{"compound": "In4ZrTe4", "space_group": "P-1", "method": "N12", "volume of the conventional unit cell (9 atoms) [Å³]": 271.8}
{"compound": "Ti3BeO", "space_group": "Cmcm", "method": "r2SCAN", "volume of the conventional unit cell [Å³]": 247.6, "number of formula units Z": 4}
{"compound": "δ-TiH2", "space_group": "Fm-3m", "method": "PBE", "volume of the conventional unit cell [Å³]": 86.03, "number of atoms in the cell": 12}
{"compound": "Fe12Si5", "space_group": "R32", "method": "PBEsol", "volume of the conventional unit cell (hexagonal axes) [Å³]": 570.7, "number of atoms in the cell": 51, "volume per atom [Å³]": 11.19}
{"compound": "InNbO4", "space_group": "Cmmm", "method": "PBEsol", "volume of the conventional unit cell [Å³]": 148.0, "number of atoms in the cell": 12}
{"compound": "Ca3Au4Ge2", "space_group": "C2/m", "method": "PET-OMAD-S (machine-learned potential)", "volume of the conventional unit cell (18 atoms) [Å³]": 382.8}
{"compound": "olivine-type Mg2GeSe4", "method": "PBE+D3", "volume of the conventional unit cell (Z = 4) [Å³]": 656.6}
{"compound": "Hf2HgN", "space_group": "P63/mmc", "method": "r2SCAN+SOC", "volume of the conventional unit cell (8 atoms) [Å³]": 131.6, "volume per atom [Å³]": 16.45}
{"compound": "SrLaZnTl", "space_group": "F-43m", "method": "r2SCAN", "volume of the conventional unit cell [Å³]": 484.0, "number of formula units Z": 4, "volume per atom [Å³]": 30.25}
{"compound": "PbCdF6", "space_group": "R-3", "method": "r2SCAN", "volume of the conventional unit cell (hexagonal axes, 24 atoms) [Å³]": 374.2}
{"compound": "CdPI", "space_group": "Cmcm", "method": "rVV10", "volume of the conventional unit cell (Z = 4) [Å³]": 380.8}
{"compound": "SnSiC2", "space_group": "P3m1", "method": "PBE", "volume of the conventional unit cell [Å³]": 107.0, "number of formula units Z": 2}
{"compound": "Mg3SeTe2", "space_group": "C2/m", "method": "PET-MAD-S 1.6 (machine-learned potential)", "volume of the conventional unit cell (24 atoms) [Å³]": 583.7, "volume per atom [Å³]": 24.32}
{"compound": "Ca2AgGe", "space_group": "Amm2", "method": "PBE", "volume of the conventional unit cell (Z = 2) [Å³]": 211.6}
{"compound": "CaPdGe2", "space_group": "Cmcm", "method": "r2SCAN", "volume of the conventional unit cell (16 atoms) [Å³]": 322.9}
{"compound": "HfSi3C4", "space_group": "R3m", "method": "PET-OMAD-S (machine-learned potential)", "volume of the conventional unit cell (hexagonal axes) [Å³]": 279.8, "number of atoms in the cell": 24}
{"compound": "MgY2SiO6", "space_group": "I4/m", "method": "SevenNet-0 (machine-learned potential)", "volume of the conventional unit cell (20 atoms) [Å³]": 210.9, "volume per atom [Å³]": 10.54}
{"compound": "MgZn3Te4", "space_group": "P-43m", "method": "r2SCAN+rVV10", "volume of the conventional unit cell [Å³]": 235.4, "number of formula units Z": 1}
{"compound": "TaWO5", "space_group": "C2/c", "method": "r2SCAN", "volume of the conventional unit cell [Å³]": 338.3, "number of formula units Z": 4}
{"compound": "TiNb3W2Al2", "space_group": "I4mm", "method": "rMS-RPBEl", "volume of the conventional unit cell (16 atoms) [Å³]": 266.6}
{"compound": "ordered Sn0.125Si0.875", "space_group": "P3m1", "method": "WC", "volume of the conventional unit cell [Å³]": 174.9, "number of atoms in the cell": 8, "volume per atom [Å³]": 21.86}
{"compound": "BaPt2Ga2", "space_group": "I4/mmm", "method": "r2SCAN", "volume of the conventional unit cell [Å³]": 214.2, "number of formula units Z": 2, "volume per atom [Å³]": 21.42}
{"compound": "SmCd3", "space_group": "P63/mmc", "method": "r2SCAN", "volume of the conventional unit cell [Å³]": 389.8, "number of atoms in the cell": 16, "volume per atom [Å³]": 24.36}
{"compound": "BaPtGaSn2", "space_group": "I4mm", "method": "optB86b-vdW", "volume of the conventional unit cell [Å³]": 251.4, "number of formula units Z": 2}